Computed values

[DFT-r2SCAN] monoclinic TcTi2O6 [Pm, No. 6]: magnetic moment = 0.00 μB/formula unit
[OFR2] FePd6Co [P4/mmm]: magnetic moment = 7.24 μB/formula unit
[DFT-r2SCAN] tetragonal MnCoO4 [I41md, No. 109]: magnetic moment = 1.00 μB/formula unit
[DFT-r2SCAN] tetragonal W2GeAs3 [P-4m2, No. 115]: magnetic moment = 1.29 μB/formula unit